{"formula": "orthorhombic La2Au4Al3", "sg": "Cmce", "xc": "r²SCAN", "E_above_hull [meV/atom]": 116, "cohesive energy (E_coh) [eV per atom]": 4.32, "Fermi-level density of states [per eV per atom]": 0.48, "bare Sommerfeld coefficient [mJ/(mol K²)]": 10.17, "theoretical density [g/cm³]": 10.15, "ΔE_f with SOC [eV per atom]": -0.749}
{"formula": "cubic ordered Hf0.5Zr0.5Ni2", "sg": "F-43m", "xc": "r²SCAN", "E_above_hull [meV/atom]": 65, "cohesive energy (E_coh) [eV per atom]": 5.53, "Fermi-level density of states [per eV per atom]": 0.77, "bare Sommerfeld coefficient [mJ/(mol K²)]": 5.49, "theoretical density [g/cm³]": 10.25, "ΔE_f with SOC [eV per atom]": -0.424}